Computed values

compound & symmetry & theory & result \\
\hline
rhombohedral GaP & R-3m & DFT (LDA) & unit-cell volume (hexagonal axes, Z = 6) 237.1 Å³ \\
monoclinic La6P2Se3S & C2 & PET-OMat-S (machine-learned potential) & unit cell volume 663.6 Å³; number of formula units Z 2; volume per atom 27.65 Å³ \\
Ca4HfN4 & P-1 & DFT (r2SCAN) & volume of the conventional unit cell (Z = 2) 301.9 Å³ \\
monoclinic MnFe2Ni3 & P2/m & PET-OMat-S (machine-learned potential) & unit-cell volume 68.47 Å³; number of atoms in the cell 6 \\
tetragonal Ru2NiAl3 & P4/mmm & AM05 & cell volume V (Z = 1) 76.70 Å³ \\
rhombohedral MgTiF6 & R-3 & HISS & unit-cell volume (hexagonal axes, 24 atoms) 338.5 Å³; volume per atom 14.11 Å³ \\
tetragonal UB4 & P4/mbm & PBE+D3 & unit cell volume (Z = 4) 190.0 Å³ \\
BiSbS3 & Pnma & PBE+D3(BJ) & volume of the unit cell (Z = 4) 477.3 Å³ \\
cubic Fe3PdO & Pm-3m & DFT (r2SCAN) & unit cell volume 58.93 Å³; number of atoms in the cell 5 \\
Ta2Ru3 & Fmmm & optB88-vdW & unit cell volume (Z = 4) 317.5 Å³ \\
monoclinic Zn2SiGeN4 & Pc & PET-OMat-S (machine-learned potential) & unit-cell volume (16 atoms) 178.3 Å³ \\
hexagonal AuAlS2 & P6_3/mmc & r²SCAN+rVV10 & unit cell volume 153.0 Å³; number of formula units Z 2 \\
trigonal W2TiS2Se4 & P3m1 & r²SCAN+D3(BJ) & unit-cell volume 185.1 Å³; number of formula units Z 1; volume per atom 20.56 Å³ \\
hexagonal Ti6Al2C & P-62m & GAM & cell volume V (Z = 1) 134.6 Å³; volume per atom 14.95 Å³ \\
tetragonal Er2PdAg & P4/mmm & MS1 & unit cell volume (Z = 1) 87.40 Å³ \\
tetragonal Hf2Pb & I4/mcm & r²SCAN+SOC & volume of the unit cell (12 atoms) 274.4 Å³; volume per atom 22.87 Å³ \\
tetragonal HfTaNb2Ge2 & I4mm & r²SCAN+SOC & volume of the unit cell (Z = 2) 211.8 Å³; volume per atom 17.65 Å³ \\
hexagonal Rh3Co3Al2 & P-6m2 & vdW-DF2 & unit cell volume 112.7 Å³; number of atoms in the cell 8; volume per atom 14.09 Å³ \\
paradamite (HZn2AsO5) & - & DFT (PBEsol) & volume of the unit cell 207.4 Å³; number of atoms in the cell 18 \\
orthorhombic EuAlH5 & Immm & DFT (r2SCAN) & cell volume (Z = 2) 139.3 Å³; volume per atom 9.950 Å³ \\
tetragonal Ta5WCo4 & P4/mmm & hybrid DFT (HSE06) & unit cell volume (10 atoms) 145.0 Å³ \\
rhombohedral ordered Sc0.5Al0.5N & R3m & PET-MAD-S 1.6 (machine-learned potential) & unit cell volume (hexagonal axes, 12 atoms) 148.9 Å³; volume per atom 12.41 Å³ \\
orthorhombic Rb2PdO2 & Immm & DFT (PBEsol) & unit cell volume 174.8 Å³; number of formula units Z 2 \\
monoclinic HfZrH4 & C2/m & DFT (PBEsol) & volume of the unit cell 104.8 Å³; number of formula units Z 2 \\
α-BeSO4 & - & B3LYP & unit cell volume (Z = 2) 148.3 Å³ \\
Co2PtAl3 & P2/m & DFT (r2SCAN) & unit cell volume 74.25 Å³; number of atoms in the cell 6 \\
V3Sb2 & R-3m & PET-MAD-S 1.6 (machine-learned potential) & unit cell volume (hexagonal axes) 533.1 Å³; number of atoms in the cell 30 \\
scheelite-type BaMoO4 & I41/a & revPBE & volume of the unit cell 430.8 Å³; number of formula units Z 4; volume per atom 17.95 Å³ \\
tetragonal LaPtAgSn2 & P4/nmm & DFT (r2SCAN) & volume of the conventional unit cell 235.6 Å³; number of atoms in the cell 10; volume per atom 23.56 Å³ \\
MnFeCo3Ni3 & P-4m2 & MEAM (force field) & unit cell volume 90.27 Å³; number of atoms in the cell 8; volume per atom 11.28 Å³ \\
L12 ZrRh3 & Pm-3m & vdW-DF2 & cell volume V (4 atoms) 67.04 Å³ \\
tetragonal La2NiTiO6 & P4/mmm & MACE-MPA-0 (machine-learned potential) & volume of the unit cell 121.7 Å³; number of formula units Z 1; volume per atom 12.17 Å³ \\